DFT results

Rb₄Ce₃VS₈ in R3̄m by hybrid DFT (HSE06) -> theoretical E_g 1.39 eV
K₂Pt in Fm3̄m by HISS -> theoretical E_g 2.15 eV